Calculated properties

Al40O60 glass, Ce incorporated on the Al site, mean value for the sites sampled by HSE06 (remark: this method failed its lab check; a learned potential made the glass; only 2 of 6 sites gave a value) → Anderson effective correlation energy U for the 0 charge state 3.24 eV
Zr18.18Al18.18O63.64 glass, F incorporated on the O site, mean value for the sites sampled by HSE06 (remark: this method failed its lab check; a learned potential made the glass; only 1 of 6 sites gave a value) → Anderson effective correlation energy U for the 0 charge state 0.78 eV